According to r²SCAN, Fe2CoB2 (P4/mbm) has an ε″ (interband, 0.5 eV) of 45, an ε″ (interband, 0.75 eV) of 43, an ε″ (interband, 1 eV) of 39, an ε″ (interband, 1.25 eV) of 29, an ε″ (interband, 1.5 eV) of 21 and an ε″ (interband, 2 eV) of 19.
According to r²SCAN, LaSc2Pt2 (I4/mmm) has an ε″ (interband, 3 eV) of 6.9 and an ε″ (interband, 5 eV) of 8.2.
At the r²SCAN level, LaMg2In2 (I4/mmm) shows an ε″ (interband, 0.5 eV) of 43, an ε″ (interband, 0.75 eV) of 46, an ε″ (interband, 1 eV) of 34, an ε″ (interband, 1.25 eV) of 33, an ε″ (interband, 1.5 eV) of 23 and an ε″ (interband, 2 eV) of 20.
According to r²SCAN, MnAuAl2 (P4/mmm) has an ε″ (interband, 3 eV) of 14 and an ε″ (interband, 5 eV) of 8.5.